Computed values

Compound & Space group & Case & Method & Remark & Result \\
\hline
6R-TaS2 & - & initialized in form 2 of R3m & PBE+D3(BJ) & - & ρλ along the c-axis 416.6 10⁻¹⁶ Ω m²; E − E_2H 2.22 meV/atom \\
TiTaVC2 & R3m & - & DFT (PBEsol) & - & ρλ along the c-axis 20.40 10⁻¹⁶ Ω m² \\
ordered Zr0.5Ti0.5C & P4/mmm & superlattice, 1/1 stacking & DFT (r2SCAN) & - & ρλ along the c-axis 26.08 10⁻¹⁶ Ω m² \\
CaZn5 & P6/mmm & on the lattice of CaCu5 & DFT (r2SCAN) & - & ρλ along the c-axis 10.51 10⁻¹⁶ Ω m² \\
AlB2-type ZrB2 & P6/mmm & - & DFT (PBEsol) & - & ρλ along the c-axis 24.88 10⁻¹⁶ Ω m² \\
WRuN & P4/nmm & - & DFT (r2SCAN) & - & ρλ along the c-axis 17.70 10⁻¹⁶ Ω m² \\
L12 LaPd3 & - & -3.6% (001) biaxial strain, out-of-plane dimension fixed & DFT (r2SCAN) & - & ρλ along the c-axis 17.84 10⁻¹⁶ Ω m²; energy difference ΔE with respect to the unstrained lattice 43.76 meV/atom; mean in-plane stress σ∥ (positive = tensile) -11.66 GPa \\
CuAl4 & I4/m & - & DFT (PBEsol) & - & ρλ along the c-axis 5.921 10⁻¹⁶ Ω m² \\
VNbC & I-4m2 & same cell size and shape as VMoC & DFT (r2SCAN) & doubtful & ρλ along the c-axis 23.35 10⁻¹⁶ Ω m² \\
Hf2Ge & I4/mcm & at 9 GPa & DFT (PBEsol) & - & ρλ along the c-axis 10.46 10⁻¹⁶ Ω m² \\
ordered W0.6Mo0.4 & R-3m & - & DFT (PBEsol) & - & ρλ along the c-axis 7.353 10⁻¹⁶ Ω m² \\
LaAl2Ge2 & P-3m1 & - & DFT (PBEsol) & - & ρλ along the c-axis 58.30 10⁻¹⁶ Ω m² \\
GaAu & P4/nmm & - & DFT (r2SCAN) & - & ρλ along the c-axis 11.89 10⁻¹⁶ Ω m² \\
ZrTa2C3 & I4/mmm & - & DFT (PBEsol) & - & ρλ along the c-axis 8.794 10⁻¹⁶ Ω m² \\
RuO2 & P4_2/mnm & (001) plane strained biaxially by -1.5% & DFT (PBEsol) & - & ρλ along the c-axis 11.70 10⁻¹⁶ Ω m²; energy difference ΔE with respect to the unstrained lattice 6.118 meV/atom; mean in-plane stress σ∥ (positive = tensile) -6.718 GPa \\
P-Ti3AlC & - & (001) plane strained biaxially by -0.75% & DFT (PBEsol) & - & ρλ along the c-axis 15.07 10⁻¹⁶ Ω m²; energy difference ΔE with respect to the unstrained lattice 1.964 meV/atom; mean in-plane stress σ∥ (positive = tensile) -3.024 GPa \\
ordered TaGe0.5Si1.5 & P4mm & same cell size and shape as W2GeSi3 & DFT (PBEsol) & - & ρλ along the c-axis 14.91 10⁻¹⁶ Ω m² \\
CaCu5 & P6/mmm & same cell size and shape as CaPd5 & DFT (r2SCAN) & - & ρλ along the c-axis 7.247 10⁻¹⁶ Ω m² \\
ordered Zr0.5Ti0.5N & P4/mmm & superlattice, 1/1 stacking & DFT (PBE) & - & ρλ along the c-axis 6.403 10⁻¹⁶ Ω m² \\
α-Zr & P63/mmc & - & DFT (r2SCAN) & - & ρλ along the c-axis 11.95 10⁻¹⁶ Ω m² \\
AlB2-type HfB2 & P6/mmm & -2.4% uniaxial strain along [0001] & DFT (PBEsol) & - & ρλ along the c-axis 25.48 10⁻¹⁶ Ω m²; energy difference ΔE with respect to the unstrained lattice 7.443 meV/atom; uniaxial tensile stress (negative in compression) -10.31 GPa \\
alpha-Ti & P63/mmc & -3.6% biaxial strain in the (0001) plane & DFT (r2SCAN) & - & ρλ along the c-axis 10.31 10⁻¹⁶ Ω m²; energy difference ΔE with respect to the unstrained lattice 32.00 meV/atom; mean in-plane stress σ∥ (positive = tensile) -8.559 GPa \\
hcp Hf & P6_3/mmc & - & DFT (PBEsol) & - & ρλ along the c-axis 11.43 10⁻¹⁶ Ω m² \\
YPt5 & P6/mmm & - & DFT (r2SCAN) & - & ρλ along the c-axis 6.587 10⁻¹⁶ Ω m² \\
Al3N2P & P3m1 & - & r²SCAN+D3(BJ) & - & ρλ along the c-axis 77.28 10⁻¹⁶ Ω m² \\
rutile-type OsO2 & - & (001) plane strained biaxially by +1% & DFT (PBEsol) & - & ρλ along the c-axis 14.66 10⁻¹⁶ Ω m²; energy difference ΔE with respect to the unstrained lattice 3.256 meV/atom; mean in-plane stress σ∥ (positive = tensile) 4.490 GPa \\
D022 NbAl3 & - & - & DFT (PBEsol) & doubtful & ρλ along the c-axis 67.22 10⁻¹⁶ Ω m² \\
rock-salt ScAs & Fm-3m & (001) plane strained biaxially by -1.2% & DFT (PBEsol) & - & ρλ along the c-axis 36.37 10⁻¹⁶ Ω m²; energy difference ΔE with respect to the unstrained lattice 4.410 meV/atom; mean in-plane stress σ∥ (positive = tensile) -3.057 GPa \\
rock-salt TiC & Fm-3m & -1.5% uniaxial deformation along [111] & DFT (r2SCAN) & - & ρλ along the c-axis 20.68 10⁻¹⁶ Ω m²; energy difference ΔE with respect to the unstrained lattice 3.128 meV/atom; uniaxial tensile stress (negative in compression) -6.657 GPa \\
SrZn5 & P6/mmm & - & DFT (PBEsol) & - & ρλ along the c-axis 10.97 10⁻¹⁶ Ω m² \\
hexagonal WC & P-6m2 & - & DFT (PBEsol) & - & ρλ along the c-axis 27.87 10⁻¹⁶ Ω m² \\
rhombohedral MoB2 & - & - & DFT (PBEsol) & - & ρλ along the c-axis 6.671 10⁻¹⁶ Ω m² \\